First-principles data

Crystal, Space group, Functional, Remark, Result
PtTe2O8, C2/m, r2SCAN+rVV10, doubtful: two programs disagree under rev-vdW-DF2, unit-cell volume (22 atoms) 312.9 Å³
Ca2H3Br, P-3m1, DFT-PBEsol, -, unit-cell volume 86.49 Å³; number of atoms in the cell 6
Ba2CaRuS6, I4/m, MACE-MPA-0 (machine-learned potential), -, unit-cell volume (Z = 2) 494.1 Å³
chalcopyrite zinc germanium phosphide, -, PBE0, -, unit-cell volume (16 atoms) 321.0 Å³; volume per atom 20.06 Å³
CuPt-type PdAg, -, HISS, -, "unit-cell volume (hexagonal axes, Z = 3) 98.40 Å³"
Cu4MgCd3Bi4, P-43m, PET-OMAD-S (machine-learned potential), -, unit-cell volume 261.7 Å³; number of atoms in the cell 12; volume per atom 21.81 Å³
CdNi2AuN, P4/mmm, hybrid DFT (HSE06), -, unit-cell volume (5 atoms) 65.21 Å³
W2S3Se, Pmm2, PBE+D3(BJ), -, unit-cell volume (12 atoms) 216.2 Å³
GaAlP2, R3m, DFT-PBEsol, -, "unit-cell volume (hexagonal axes, 12 atoms) 243.6 Å³"
copper(I) sulfide, P6_3/mmc, HSE06+D3, -, unit-cell volume 85.20 Å³; number of atoms in the cell 6
Cs2MgCdH6, Fm-3m, PBE0, -, unit-cell volume 624.8 Å³; number of formula units Z 4
Hf2Ni, I4/mcm, PET-OMat-S (machine-learned potential), -, unit-cell volume 214.2 Å³; number of formula units Z 4